Calculated properties

Formula, Symmetry, Functional, Remark, Result
Ba₅PdP, P2₁/m, r2SCAN+rVV10, -, energy above the convex hull 52 meV per atom; cohesive energy per atom 3.32 eV/atom; D_calc 4.15 g/cm³
Cs₂TlCa₂Cl₇, I4/mmm, r2SCAN+rVV10, -, energy above the convex hull 44 meV per atom; cohesive energy per atom 3.86 eV/atom; D_calc 3.41 g/cm³; energy of formation including the spin-orbit interaction -2.384 eV/atom
BaCu₂(PO₄)₂, P1̄, r2SCAN, -, energy above the convex hull 10 meV per atom; cohesive energy per atom 5.20 eV/atom; D_calc 4.68 g/cm³
FrTiCl₃, C2/m, r2SCAN+U+rVV10, -, energy above the convex hull 0.0 meV per atom; D_calc 4.34 g/cm³; energy of formation including the spin-orbit interaction -2.087 eV/atom
CaCrP₂O₇, P1̄, r2SCAN+U, -, energy above the convex hull 15 meV per atom; D_calc 3.37 g/cm³
Na₂Zn₃F₈, C2/m, r2SCAN, -, energy above the convex hull 20 meV per atom; cohesive energy per atom 3.75 eV/atom; D_calc 3.91 g/cm³
SrCuAtO₆, P312, r2SCAN, -, energy above the convex hull 108 meV per atom; D_calc 5.87 g/cm³; energy of formation including the spin-orbit interaction -0.941 eV/atom
Rb₂MgZn₂S₄, C2/m, r2SCAN, -, energy above the convex hull 17 meV per atom; cohesive energy per atom 3.28 eV/atom; D_calc 3.57 g/cm³
TlHfSe₂F, P2₁/m, r2SCAN+rVV10, -, energy above the convex hull 46 meV per atom; cohesive energy per atom 4.90 eV/atom; D_calc 7.62 g/cm³; energy of formation including the spin-orbit interaction -1.796 eV/atom
Ba₂DyUO₆, I4/m, r2SCAN+U, 4f levels left out, energy above the convex hull 0.0 meV per atom; D_calc 7.77 g/cm³; total magnetic moment without the 4f contribution 0.00 μB per formula unit
CaPb2Cl6, P42/mnm, r2SCAN+rVV10, -, energy above the convex hull 62 meV per atom; cohesive energy per atom 3.66 eV/atom; D_calc 3.94 g/cm³; energy of formation including the spin-orbit interaction -1.778 eV/atom
Fr₃PaF₈, I4/mmm, r2SCAN, -, energy above the convex hull 0.0 meV per atom; D_calc 6.19 g/cm³; energy of formation including the spin-orbit interaction -3.598 eV/atom
Ag2Mo2O7, C2/m, r2SCAN, -, energy above the convex hull 22 meV per atom; cohesive energy per atom 4.93 eV/atom; D_calc 4.99 g/cm³
Na3LiTl4Br8, R-3m, r2SCAN+rVV10, -, energy above the convex hull 37 meV per atom; cohesive energy per atom 2.97 eV/atom; D_calc 5.36 g/cm³; energy of formation including the spin-orbit interaction -1.288 eV/atom
barium hexafluoroarsenate, P1̄, r2SCAN+rVV10, -, energy above the convex hull 0.0 meV per atom; cohesive energy per atom 4.06 eV/atom; D_calc 4.38 g/cm³
Sr3PuO6, R-3, r2SCAN+U, -, energy above the convex hull 0.0 meV per atom; D_calc 5.79 g/cm³